DFT results

BaMg2MnSe4 (Cmcm) / r2SCAN+rVV10 / volume of the unit cell 780.8 Å³ / number of atoms in the cell 32
MgRh4Al3 (I4_1/amd) / r²SCAN / volume of the unit cell 430.6 Å³ / number of formula units Z 4 / volume per atom 13.45 Å³
ZrScV10 (C2/m) / r2SCAN+SOC / volume of the unit cell (24 atoms) 355.6 Å³
CsErCdTe3 (Cmcm) / GGA-PBEsol / volume of the unit cell 864.0 Å³ / number of atoms in the cell 24
MgCdHgTe3 (P-4m2) / r²SCAN / volume of the unit cell 417.9 Å³ / number of formula units Z 2
HfNbMo2Co4Si4 (Pm) / SevenNet-l3i5 (machine-learned potential) / volume of the unit cell 158.9 Å³ / number of atoms in the cell 12
RbTlH2S2 (Pm) / HSE / volume of the unit cell 155.3 Å³ / number of formula units Z 1 / volume per atom 25.88 Å³
Ba2SrPbSn4O12 (I4/mmm) / SevenNet-l3i5 (machine-learned potential) / volume of the unit cell 573.4 Å³ / number of atoms in the cell 40 / volume per atom 14.33 Å³
ordered Hf0.5Ti0.5Si2C3 (Cm) / r²SCAN / volume of the unit cell (24 atoms) 279.1 Å³ / volume per atom 11.63 Å³
CsYS2 (R-3m) / r²SCAN / volume of the unit cell (hexagonal axes, Z = 3) 349.9 Å³
KNiInF6 (P312) / r2SCAN+U / volume of the unit cell (9 atoms) 146.2 Å³
V6MnCo (Cmmm) / r²SCAN / volume of the unit cell (48 atoms) 587.0 Å³
ordered Sn0.25Si0.25Ge0.5 (P-4m2) / SevenNet-l3i5 (machine-learned potential) / volume of the unit cell (4 atoms) 100.8 Å³ / volume per atom 25.21 Å³
Li15Mg2Ge2 (R-3m) / GGA-PBE / volume of the unit cell (hexagonal axes) 1001 Å³ / number of atoms in the cell 57
Hf2ZrS3Se3 (Cm) / MACE-MPA-0+D3(BJ) (machine-learned potential) / volume of the unit cell 409.7 Å³ / number of atoms in the cell 18
Cs2LiSbBr6 (Fm-3m) / PET-MAD-S 1.6+D3(BJ) (machine-learned potential) / volume of the unit cell (40 atoms) 1327 Å³
HfZr2NbN4 (R3m) / MACE-MPA-0 (machine-learned potential) / volume of the unit cell (hexagonal axes) 282.9 Å³ / number of atoms in the cell 24
CeTcPN (P4/nmm) / r²SCAN / volume of the unit cell (8 atoms) 133.8 Å³
SrSc2IrO6 (P2_1/c) / r²SCAN / volume of the unit cell 988.8 Å³ / number of atoms in the cell 80
MgLaHg2 (Fm-3m) / PET-OMat-S (machine-learned potential) / volume of the unit cell 411.2 Å³ / number of formula units Z 4
CrB-type BaPb / GGA-PBEsol / volume of the unit cell (8 atoms) 320.3 Å³
Ag10PtAu (Fmmm) / vdW-DF-cx / volume of the unit cell (48 atoms) 810.4 Å³
C5H5Br5 (P21/c) / PET-OMAD-S+D3(BJ) (machine-learned potential) / volume of the unit cell (Z = 4) 895.5 Å³
ordered Cd0.5Zn0.5Al1.5In0.5O4 (Cm) / GGA-PBEsol / volume of the unit cell 304.3 Å³ / number of atoms in the cell 28
Cs2KMnH6 (I4/mmm) / r²SCAN / volume of the unit cell 365.8 Å³ / number of formula units Z 2
ZrHf2O6 (Cm) / OFR2 / volume of the unit cell (Z = 2) 231.3 Å³
α-PbO2 (Pbcn) / GGA-PBEsol / volume of the unit cell 164.6 Å³ / number of formula units Z 4
alpha-Ti / GFN1-xTB (tight binding) / volume of the unit cell (2 atoms) 36.45 Å³
Li2MnS2 (I2_12_12_1) / GGA-PBEsol / volume of the unit cell 344.6 Å³ / number of atoms in the cell 20
ordered Cd0.75Zn0.25Se (Pm) / r²SCAN / volume of the unit cell 216.9 Å³ / number of atoms in the cell 8
wurtzite GaN (P63mc) / revPBE+D3(BJ) / volume of the unit cell 46.16 Å³ / number of atoms in the cell 4
Rb2MgTe2 (Ibam) / r²SCAN / volume of the unit cell (20 atoms) 825.0 Å³